Calculated properties

| Compound | Symmetry | Method | G0W0 electron lifetime at 2 eV [fs] | G0W0 electron inelastic mean free path at 2 eV [nm] | G0W0 electron inelastic mean free path at 5 eV [nm] | Inelastic lifetime τ of 2 eV holes in the G0W0 approximation [fs] | G0W0 hole inelastic mean free path at 2 eV [nm] |
|---|---|---|---|---|---|---|---|
| Cu3Ag | P4/nmm, #129 | G0W0 from r²SCAN | 12.2 | 16.4 | 2.9 | 22.5 | 2.5 |